Crystal & Symmetry & Case & Method & Result \\
\hline
Ti₆GeSb₂ & P-62m, #189 & - & r²SCAN & wavelength of the dip in reflectivity 520 nm; R_min at the reflectivity dip 43 % \\
vanadium sesquisulfide(11-1) surface & P-1, #2 & 3 S termination above 4 V & r²SCAN & WF 5.0 eV \\